| Formula | Space group | Method | Remark | Magnetic moment per formula unit [μB] |
|---|---|---|---|---|
| Ti6AlSb | Amm2 | r2SCAN | - | 0.00 |
| trigonal Ni₂CoIn₂ | P3̄m1 | PBEsol | another spin order may be lower | 2.26 |
| hexagonal EuAuP | P6₃/mmc | r2SCAN | - | 7.01 |
| trigonal Zr₄VFe₆Al | P3̄m1 | PBEsol | - | 0.00 |
| tetragonal Pt₃SeS₂ | P4₂/mmc | r2SCAN | - | 0.00 |
| cubic TaFe₄Cd | F4̄3m | r2SCAN | another spin order may be lower | 7.86 |
| rhombohedral Zr₄C₃S | R3̄m | PBEsol | - | 0.00 |
| FeB-type MnB | Pnma | LAK | - | 2.37 |
| trigonal CsGaI₃ | P3̄m1 | r2SCAN+rVV10 | - | 0.00 |
| CePt2 | Fd-3m | MS2 | - | 0.97 |
| MnCr3Pt12 | Im-3m | LDA | another spin order may be lower | 11.82 |
| Ti3Fe3C | P4/mmm | r2SCAN | - | 3.06 |
| tetragonal Mn₇Co₆Al₇ | P4/mmm | r2SCAN | the magnetic order is undecided | 2.84 |
| Ta2CuB2 | Immm | r2SCAN | - | 0.00 |
| monoclinic Bi₄Zn₃Ni₃O₁₆ | P2₁/c | r2SCAN+U | the magnetic order is undecided | 2.00 |
| orthorhombic Rh₃(AsO₄)(PO₄)₂ | Cmcm | r2SCAN | - | 0.00 |